{"compound": "potassium scandium diphosphate", "space_group": "P21/c", "method": "r²SCAN", "theoretical direct-gap volume deformation potential aV [eV]": -1.22, "bulk modulus −V(∂P/∂V) [GPa]": 42.3}
{"compound": "C10H14CdN8O2", "space_group": "P-1", "method": "r2SCAN+rVV10", "theoretical direct-gap volume deformation potential aV [eV]": 2.35, "bulk modulus −V(∂P/∂V) [GPa]": 12.8}
{"compound": "BiSb3Te6", "space_group": "P21/m", "method": "r2SCAN+rVV10", "theoretical direct-gap volume deformation potential aV [eV]": -0.75, "bulk modulus −V(∂P/∂V) [GPa]": 22.2, "expt.": "Bi0.5Sb1.5Te3 (alloy, R-3m): bulk modulus = 43.7 GPa (initial sample before powdering, 4 mass% excess Te, ultrasonic)"}